Simulation summary

SnB₄S₇ [Pmn2₁, no. 31]
functional: r²SCAN
vibrational contribution to the entropy at 50 K: 16 J/(mol K)
vibrational contribution to the entropy at 100 K: 54 J/(mol K)
vibrational contribution to the entropy at 200 K: 143 J/(mol K)
vibrational contribution to the entropy at 298 K: 221 J/(mol K)
vibrational contribution to the entropy at 600 K: 397 J/(mol K)
vibrational contribution to the entropy at 1000 K: 541 J/(mol K)

Lu₂Co(SO₄)₂(TeO₃)₂ [P1̄, no. 2]
functional: r2SCAN+U
vibrational contribution to the entropy at 50 K: 42 J/(mol K)
vibrational contribution to the entropy at 100 K: 130 J/(mol K)
vibrational contribution to the entropy at 200 K: 294 J/(mol K)
vibrational contribution to the entropy at 298 K: 428 J/(mol K)
vibrational contribution to the entropy at 600 K: 722 J/(mol K)
vibrational contribution to the entropy at 1000 K: 970 J/(mol K)

SrMoSbO₆ [P3̄1c, no. 163]
functional: r2SCAN+U
vibrational contribution to the entropy at 50 K: 17.1 J/(mol K)
vibrational contribution to the entropy at 100 K: 54.0 J/(mol K)
vibrational contribution to the entropy at 200 K: 126.0 J/(mol K)
vibrational contribution to the entropy at 298 K: 187.2 J/(mol K)
vibrational contribution to the entropy at 600 K: 321.3 J/(mol K)
vibrational contribution to the entropy at 1000 K: 430.2 J/(mol K)

K₂S₂O₇ [C2/c, no. 15]
functional: r²SCAN
vibrational contribution to the entropy at 50 K: 32 J/(mol K)
vibrational contribution to the entropy at 100 K: 88 J/(mol K)
vibrational contribution to the entropy at 200 K: 178 J/(mol K)
vibrational contribution to the entropy at 298 K: 245 J/(mol K)
vibrational contribution to the entropy at 600 K: 395 J/(mol K)
vibrational contribution to the entropy at 1000 K: 522 J/(mol K)
experiment: standard entropy = 255 J/(mol K) (298 K)

CoTi₂O₂(PO₄)₂ [P2₁/c, no. 14]
functional: r2SCAN+U
vibrational contribution to the entropy at 50 K: 10 J/(mol K)
vibrational contribution to the entropy at 100 K: 48 J/(mol K)
vibrational contribution to the entropy at 200 K: 144 J/(mol K)
vibrational contribution to the entropy at 298 K: 231 J/(mol K)
vibrational contribution to the entropy at 600 K: 435 J/(mol K)
vibrational contribution to the entropy at 1000 K: 609 J/(mol K)

Sm₂OSeF₂ [P6₃/m, no. 176]
functional: r²SCAN
vibrational contribution to the entropy at 50 K: 13.2 J/(mol K)
vibrational contribution to the entropy at 100 K: 48.0 J/(mol K)
vibrational contribution to the entropy at 200 K: 114.6 J/(mol K)
vibrational contribution to the entropy at 298 K: 164.4 J/(mol K)
vibrational contribution to the entropy at 600 K: 262.2 J/(mol K)
vibrational contribution to the entropy at 1000 K: 337.2 J/(mol K)

Mg₃Te₂Se [Cc, no. 9]
functional: r2SCAN+rVV10
vibrational contribution to the entropy at 50 K: 34.8 J/(mol K)
vibrational contribution to the entropy at 100 K: 84.0 J/(mol K)
vibrational contribution to the entropy at 200 K: 161.4 J/(mol K)
vibrational contribution to the entropy at 298 K: 215.4 J/(mol K)
vibrational contribution to the entropy at 600 K: 316.2 J/(mol K)
vibrational contribution to the entropy at 1000 K: 391.8 J/(mol K)

Ca₆HfO₈ [Fm3̄m, no. 225]
functional: r²SCAN
vibrational contribution to the entropy at 50 K: 10 J/(mol K)
vibrational contribution to the entropy at 100 K: 58 J/(mol K)
vibrational contribution to the entropy at 200 K: 186 J/(mol K)
vibrational contribution to the entropy at 298 K: 298 J/(mol K)
vibrational contribution to the entropy at 600 K: 532 J/(mol K)
vibrational contribution to the entropy at 1000 K: 717 J/(mol K)